Calculated properties

Crystal & Symmetry & System & Theory & Remark & Result \\
\hline
NbO$_{2}$ & P2$_{1}$/c & hole-type charge carriers & HSE06+SOC & - & thermopower at 600 K for a doping level of 1e+18 cm⁻³ 741 uV/K; thermopower at 600 K for a doping level of 1e+19 cm⁻³ 543 uV/K; thermopower at 600 K for a doping level of 1e+20 cm⁻³ 347 uV/K; thermopower at 600 K for a doping level of 1e+21 cm⁻³ 169 uV/K \\
tungsten(110)/yttrium orthosilicate (001) & - & - & r2SCAN+rVV10 & - & interface distance d$_{int}$ 2.31 angstrom \\
ZnFe$_{3}$Hf$_{4}$ & P4/mmm & - & r2SCAN & - & single-crystal elastic constant C11 244 GPa; single-crystal elastic constant C12 82.2 GPa; single-crystal elastic constant C13 86.9 GPa; single-crystal elastic constant C33 238 GPa; single-crystal elastic constant C44 61.1 GPa; single-crystal elastic constant C66 69.2 GPa \\
Hg4CdSe2Te3 & Imm2 & -1% biaxial strain in the (010) plane & PBEsol & - & frequency of the lowest Γ-point optical mode (negative values denote imaginary frequencies) 13.85 1/cm \\
AlIn$_{2}$Ba$_{2}$ & C2/m & - & r2SCAN & - & shear modulus G 15.2 GPa; Young's modulus (Y) 38.9 GPa; negative ratio of transverse to axial strain 0.28; density 5.03 g/cm³; bulk modulus B 28.8 GPa; universal anisotropy 1.8 \\
Mo3Te2Se2S2 & P3m1 & electrons & HSE06+SOC & - & thermopower at 300 K for a doping level of 1e+18 cm⁻³ 22 uV/K; thermopower at 300 K for a doping level of 1e+19 cm⁻³ 22 uV/K; thermopower at 300 K for a doping level of 1e+20 cm⁻³ 20 uV/K; thermopower at 300 K for a doping level of 1e+21 cm⁻³ -10 uV/K \\
Co$_{3}$Cs$_{2}$S$_{4}$ & Ibam & - & r2SCAN & - & average Cs vibrational frequency ω$_{av}$ 61 1/cm; average Co vibrational frequency ω$_{av}$ 169 1/cm; average S vibrational frequency ω$_{av}$ 232 1/cm \\
AlLaO$_{3}$ & Imma & - & r2SCAN+SOC & - & valence-band spin splitting 0.00 meV; α (VB spin splitting) 0.00 eV Å; spin-orbit-induced spin splitting in the conduction band 0.00 meV; SOC-induced spin-splitting parameter α (conduction band) 0.00 eV Å \\
AgCo$_{4}$Ti$_{5}$ & P4/mmm & - & EAM (force field) & doubtful: it relaxed to a cell whose proportions differ from the given one's by over 8% & polycrystalline shear modulus in the Voigt-Reuss-Hill approximation 39.71 GPa; modulus of elasticity (Hill average) 108.0 GPa; elastic constant C$_{11}$ 174.6 GPa; elastic constant C$_{12}$ 84.95 GPa; elastic constant C$_{13}$ 124.2 GPa; elastic constant C$_{33}$ 145.0 GPa \\
AlInBeSe$_{4}$ & I$\bar{4}$ & - & BEEF-vdW & - & cell volume per atom 25.1 Å3/atom \\
FeVSb & F$\bar{4}$3m & - & r2SCAN & - & maximum atomic magnetic moment μ$_{max}$ 1.81 μB; magnetization 0.00 T; unsigned degree of spin polarisation at E$_{F}$ 97 % \\
Sc4HfTiIr6 & C2/m & - & r2SCAN & - & density 13.10 g/cm³; mean NN distance 2.741 angstrom; lattice parameter along the a axis 8.817 angstrom; b-axis length 6.813 angstrom; c 6.939 angstrom; angle between the a and c axes of the conventional cell 108.5 degrees \\
MoZrSi & Pmmn & - & r2SCAN & - & V$_{zz}$(Zr) 5.08 ×10²¹ V/m²; EFG asymmetry (Zr) 0.56; Zr quadrupolar coupling magnitude 21.6 MHz; highest NQR transition frequency for Zr 6.15 MHz; V$_{zz}$(Mo) -5.74 ×10²¹ V/m²; EFG asymmetry (Mo) 0.50 \\
KGdTe4 & P4/nbm & at 600 K & r2SCAN+rVV10 & - & median group velocity of heat-carrying phonons along the direction of lowest thermal conductivity 1.0 km/s; τ$_{median}$ of heat carriers along the axis of smallest κ 9.1 ps \\
Ca$_{2}$Ba$_{2}$As$_{2}$O & I4/mmm & - & PBEsol & - & compression modulus 50 GPa \\
ZrCuTlS$_{3}$ & Cmcm & - & r2SCAN+SOC & The undoped crystal's own electrons and holes change the coefficient by 10 μV/K or more up to 10¹⁹ per cm³ at 900 K, and the second set's often at heavier doping and lower temperature too. Those values hang on the gap, and on giving electrons and holes the same relaxation time. r2SCAN usually makes a gap too narrow & 600 K thermoelectric power (TEP) without doping 11 uV/K; 900 K thermoelectric power (TEP) without doping -22 uV/K \\